tetragonal FeGa<sub>4</sub>Al (#140) / r2SCAN meta-GGA (remark: metallic, and in good metals electrons carry most of the heat) / Pugh's ratio B/G: 1.73 / P-wave velocity V<sub>P</sub>: 4.92 km s⁻¹ / transverse speed of sound: 2.81 km s⁻¹ / v<sub>m</sub>: 3.12 km s⁻¹ / θ<sub>D</sub>: 371 K / minimal lattice thermal conductivity (k<sub>min</sub>): 0.93 W/mK